DFT results

NiEr2BaO5 (Immm, #71) / r2SCAN+U (remark: without LO-TO splitting) / highest zone-center phonon frequency 796 cm⁻¹
C22H32Te4 (P-1, #2) / r2SCAN+D3(BJ)-ATM (remark: without LO-TO splitting) / highest zone-center phonon frequency 3111 cm⁻¹
MoNaCl6 (R-3, #148), +3% uniaxial strain along [0001] / r2SCAN meta-GGA (remark: without LO-TO splitting) / highest zone-center phonon frequency 360 cm⁻¹
BaEu4Cd (P4/mmm) / PET-OMat-S (machine-learned potential) (remark: without LO-TO splitting) / highest zone-center phonon frequency 89 cm⁻¹
Hf2BiKO6 (Amm2, #38) / PET-OMat-S (machine-learned potential) (remark: without LO-TO splitting) / highest zone-center phonon frequency 750 cm⁻¹
VMnMg14O16 (P4/mmm, #123) / r2SCAN+U (remark: without LO-TO splitting) / highest zone-center phonon frequency 635 cm⁻¹
VZnO3 (Cmcm, #63) / PBEsol+U (remark: without LO-TO splitting) / highest zone-center phonon frequency 970 cm⁻¹
SnMgS2 (P4/nmm, #129) / DFT (PBEsol) (remark: without LO-TO splitting) / highest zone-center phonon frequency 398 cm⁻¹